Computed values

With DFT (r2SCAN), we obtain for CoIn8 in P-62m (remark: the magnetic order is undecided) a maximum local magnetic moment of 0.63 μ_B, a magnetic polarization J of 0.00 T, a Fermi-level spin polarization magnitude of 0.00 % and an energy advantage of parallel spin alignment over the best alternative arrangement of -4 meV per magnetic atom.